Formula, Symmetry, System, Functional, Remark, Result
C4H14Br2N2NiO6, P21/c, -, r2SCAN+U+rVV10, -, Ni quadrupolar coupling constant CQ (absolute value) 7.64 MHz; frequency of the uppermost Ni NQR line 4.04 MHz; Br-site Vzz -4.86 ×10²¹ V/m²; ηQ(Br) 0.96; Br quadrupolar coupling constant CQ (absolute value) 36.3 MHz; frequency of the uppermost Br NQR line 20.8 MHz
Sc4Ru7Si6, Im-3m, -, r2SCAN, -, mean Bader effective charge QB of Sc 1.62 e; mean Bader effective charge QB of Ru -0.81 e; mean Bader effective charge QB of Si -0.14 e
NiPd2Cu, P4/mmm, -, r2SCAN, -, volume-normalized absorption cross section of a small nanosphere in water (400–700 nm) 17 μm²/μm³; volume-normalized absorption cross section of a small nanosphere in water (700–1350 nm) 3.8 μm²/μm³
C4H8F4MoN2O4Zn, P3121, -, r2SCAN+rVV10, -, energy above the hull (EAH) 142 meV per atom; cohesive energy Ec 4.52 eV per atom; ρ 2.69 g/cm3
Sn4BiSb5, I4/mmm, -, r2SCAN+rVV10, -, mean Bader effective charge QB of Sn 0.36 e; mean Bader effective charge QB of Bi 0.26 e; mean Bader effective charge QB of Sb -0.34 e
HfTiS4, C2/m, -, r2SCAN + SOC, "The undoped crystal's own electrons and holes change the coefficient by 10 μV/K or more up to 10¹⁸ per cm³ at 600 K and up to 10¹⁹ at 900 K, and the second set's often at heavier doping and lower temperature too. Those values hang on the gap, and on giving electrons and holes the same relaxation time. r2SCAN usually makes a gap too narrow. HSE06 gives these bands a gap of 1.09 eV", thermoelectric power of the undoped crystal along its lowest-resistivity direction at room temperature 818 uV/K; thermoelectric power of the undoped crystal along its lowest-resistivity direction at 600 K -270 uV/K; thermoelectric power of the undoped crystal along its lowest-resistivity direction at 900 K -141 uV/K; intrinsic S at room temperature along the principal axis with the second-largest σ -626 uV/K; intrinsic S at T = 600 K along the principal axis with the second-largest σ 497 uV/K; intrinsic S at T = 900 K along the principal axis with the second-largest σ 372 uV/K
ZrAg5, P4/mmm, -, r2SCAN, -, formation energy per atom 0.01 eV per atom
(001) YCuS2 surface, P212121, thickness t = 18.5 Å, r2SCAN+D3(BJ)-ATM, -, surface ionization potential (IP) 5.63 eV
Mg2Pt5As2, P4/mmm, -, PBEsol, -, cell volume per atom 16.5 Å³/atom
ZnScCrS4, Imma, at 300 K, r2SCAN, -, phonon thermal conductivity (κph) 11 W/(m·K); lattice contribution to thermal conductivity in the isotopically pure limit 12 W/(m·K); lattice contribution to the thermal conductivity with 100 nm grains 4.8 W/(m·K); phononic thermal diffusivity 6.0 mm²/s; ρc_v 1.92 MJ/(m³ K); anharmonic phonon linewidth as a percentage of phonon frequency (weighted by heat capacity) 1.2
HfZrTiPd4As4, Pm, -, HSE06 + SOC, -, "σ/τ (no doping, third principal direction, T = 300 K) 8.2 ×10¹⁸ per Ω m s; σ/τ (no doping, third principal direction, T = 600 K) 9.2 ×10¹⁸ per Ω m s; σ/τ (no doping, third principal direction, T = 900 K) 11 ×10¹⁸ per Ω m s"
ScNbIr2Sb2, Pmn21, -, r2SCAN, signs depend on the cell's orientation, piezo coefficient d15 5.0 pC/N; piezo coefficient d24 -5.1 pC/N; piezo coefficient d31 2.5 pC/N; piezo coefficient d32 -2.5 pC/N; piezo coefficient d33 0.4 pC/N
HfTi2In, P4/mmm, -, r2SCAN, -, modulus of rigidity 58 GPa; Young's modulus (Y) 146 GPa
dilithium hexafluoroiridate (Li2IrF6), P42/mnm, -, r2SCAN shifted to the HSE06 gap, -, calculated absorption edge offset above Eg 0.09 eV; photon energy at which the direct absorption coefficient reaches 10 μm⁻¹ 5.32 eV; direct absorption coefficient at 589 nm 0.77 per μm; ideal solar conversion efficiency of a 0.5 micron thick PV cell without phonon-assisted absorption 10.0 %
Ag3In2(PO4)3, C2/c, -, HSE06, -, calculated energy gap 2.99 eV
triplatinum tetroxide (Pt3O4), Pm-3n, -, r2SCAN, -, density of states at the Fermi level with spin-orbit coupling 0.67 per eV per atom; atomization energy per atom with SOC 4.42 eV per atom